Computed values

Zr0.925Ge0.075O2 (P21/c), random alloy | HSE06 | theoretical SOC-corrected band gap 5.15 eV
Pt4CuSb3 (P4/mmm) | r²SCAN+rVV10 | density 11.59 g cm⁻³ | energy relative to competing phases 220 meV per atom | cohesive energy 4.77 eV atom⁻¹ | total DOS at the Fermi energy 0.74 per eV per atom
TmAlGe (Cmcm) | r²SCAN | G 63.8 GPa | Young modulus 156 GPa | Poisson ratio 0.22 | density 7.64 g cm⁻³ | bulk modulus −V(∂P/∂V) 92.3 GPa | elastic anisotropy index Aᵁ 0.33
Cu2ZnF6 (Pnnm) | r²SCAN | bulk modulus divided by modulus of rigidity 2.18 | compressional wave velocity 4.49 km s⁻¹ | transverse elastic wave velocity vt 2.40 km s⁻¹ | Debye velocity 2.68 km s⁻¹ | Debye temp. 349 K | κL,min 0.99 W/m-K
CeCr(PO4)2 (P-3) | HSE06 | theoretical minimum direct band gap 4.78 eV
SrAl2Se4 (Cccm) | r²SCAN+rVV10 | phonon free energy at 50 K 34 meV per atom | phonon free energy at 100 K 29 meV per atom | phonon free energy at 200 K 9 meV per atom | phonon free energy at 298 K -21 meV per atom | phonon free energy at 600 K -157 meV per atom | phonon free energy at 1000 K -395 meV per atom
Cs2Rb5O2Cl3 (I4/mmm) | r²SCAN+rVV10 | average electron effective mass 0.45 m_e
largely disordered IrLa on amorphous HfSiO4 with 2 O/nm² between them | r²SCAN (remark: a learned potential made the glass) | vacuum WF of the gate electrode with the dielectric removed 2.571 eV | W_sep (unrelaxed) 2.686 J m⁻²